First-principles data

r2SCAN+rVV10 run on Al₂SSe₂ [C2/m], for T = 300 K finished: median group velocity of heat-carrying phonons along the direction of lowest thermal conductivity = 1.8 km s⁻¹, median phonon lifetime (heat-carrying modes, minimum-κ direction) = 56 ps
revPBE+D3 run on Bi2Fe4O9 [Pbam] (remark: D3 may have made this false) finished: formation energy per atom = -1.24 eV atom⁻¹
r2SCAN+rVV10 run on W₂C(111) covered by K(110) finished: W_sep = 1.25 J m-2, work of adhesion (limited to the metal's work of cohesion) = 0.265 J m-2, equilibrium contact angle = 0 °, interfacial separation = 1.92 Å
r2SCAN+rVV10 run on SSeZr [P3m1] finished: total magnetic moment per atom = 0.00 μ_B/atom
r²SCAN run on MoO₁₂Y₆ [R3̄], for T = 600 K finished: frequency at which the normalised accumulated lattice thermal conductivity reaches 50% = 62 cm-1, frequency at which the normalised accumulated lattice thermal conductivity reaches 90% = 216 cm-1
r²SCAN run on AlFrH₄ [I4₁/amd] finished: m*_DOS (electrons) = 0.70 mₑ, effective density of states for electrons at room temperature = 1.5e+19 cm^-3, energy separation to the next conduction band = 0.74 eV, hole eff. mass = 2.6 mₑ, m*_DOS,h = 5.5 mₑ, effective density of states in the valence band at room temperature = 3.2e+20 cm^-3
r²SCAN run on La₂Rh₃Si₅ [Ibam] finished: square root of the a-axis mean-square displacement of La at 298 K = 0.069 Å, rms displacement of La along the b axis at 298 K = 0.068 Å, r.m.s. amplitude of thermal vibration of La along the c-axis at T = 298 K = 0.072 Å, square root of the a-axis mean-square displacement of Rh at 298 K = 0.071 Å, rms displacement of Rh along the b axis at 298 K = 0.069 Å, r.m.s. amplitude of thermal vibration of Rh along the c-axis at T = 298 K = 0.079 Å
r2SCAN shifted to the HSE06 gap run on Na3PaNb2N6 [C2/m] finished: principal refractive index at 589 nm (axis inclined 33° to c) = 2.47, refractive index n_b at 589 nm = 3.39, refractive index for 589 nm light polarised at an angle of 50° to the a-axis = 3.45